First-principles data

AgMg2InTe4 in I-42m by r²SCAN → hole polaron coupling constant α 0.79, dimensionless Fröhlich coupling strength for conduction electrons 0.36
Sr2YTaO6 in P21/c by r²SCAN → r.m.s. amplitude of vibration of tantalum parallel to the a axis at 298 K 0.056 angstrom, rms vibrational amplitude of Ta in the b direction at 298 K 0.056 angstrom, rms thermal displacement of Ta atoms parallel to c at 298 K 0.055 angstrom, r.m.s. amplitude of vibration of oxygen parallel to the a axis at 298 K 0.088 angstrom, rms vibrational amplitude of O in the b direction at 298 K 0.092 angstrom, rms thermal displacement of O atoms parallel to c at 298 K 0.091 angstrom
Ba₂CrO₅SV in I4mm, No. 107 by GGA-PBEsol (remark: not the ground state) → maximum local spin moment 2.325 μ_B
maleevite (B₂BaO₈Si₂) by r²SCAN → electric field gradient (EFG) Vzz at barium nuclei 10.4 ×10²¹ V/m², asymmetry parameter η of the Ba EFG tensor 0.05, size of the Ba NMR quadrupolar coupling CQ 59.6 MHz, maximum barium nuclear quadrupole resonance (NQR) frequency 29.8 MHz, electric field gradient (EFG) Vzz at silicon nuclei 0.83 ×10²¹ V/m², asymmetry parameter η of the Si EFG tensor 0.74